Task: estimate the PET-OMat-S (machine-learned potential) result for Al5PAs3Sb (space group No. 160).
Answer: conventional cell volume (hexagonal axes) 726.3 Å³, number of formula units Z 3 and volume per atom 24.21 Å³

Q: What does DFT-r2SCAN give for AgAu5Sn4Sb4 (silver gold tin antimonide) (space group No. 2)?
A: The conventional cell volume (Z = 1) is 343.2 Å³ and the volume per atom is 24.51 Å³.

Q: What does DFT-PBE give for the Ni-Cu-Al compound NiCuAl3 (space group No. 156)?
A: The conventional cell volume is 72.11 Å³ and the number of atoms in the cell is 5.

Task: estimate the rev-vdW-DF2 result for Zr3As2Se2 (space group No. 166).
Answer: conventional cell volume (hexagonal axes, Z = 3) 468.3 Å³

Q: What does DFT (LDA) give for ordered Cd0.4Zn0.6O (space group No. 160)?
A: The conventional cell volume (hexagonal axes, 30 atoms) is 391.9 Å³.

Task: estimate the DFT-r2SCAN result for the Fe-Co compound FeCo5 (space group No. 65).
Answer: conventional cell volume 131.9 Å³ and number of atoms in the cell 12

Q: What does DFT-PBE give for tusionite (MnSn(BO3)2)?
A: The conventional cell volume (hexagonal axes, Z = 3) is 312.6 Å³.

Q: What does DFT-r2SCAN give for the Th-Tc-Co compound Th2TcCo3 (space group No. 12)?
A: The conventional cell volume is 208.1 Å³ and the number of atoms in the cell is 12.

Q: What does DFT-r2SCAN give for the Zn-Ga-Al compound ZnGa2Al9 (space group No. 123)?
A: The conventional cell volume (Z = 1) is 191.4 Å³.

Task: estimate the optB88-vdW result for the Li-Rh-Pd-Zn compound LiRhPdZn (space group No. 216).
Answer: conventional cell volume 215.6 Å³ and number of formula units Z 4

Task: estimate the DFT-PBEsol result for In5P2AsBi2 (space group No. 8).
Answer: conventional cell volume (Z = 2) 607.8 Å³

Task: estimate the MACE-MPA-0 (machine-learned potential) result for the Fe-Pt-Mn compound Fe4Pt3Mn (space group No. 47).
Answer: conventional cell volume (Z = 1) 109.6 Å³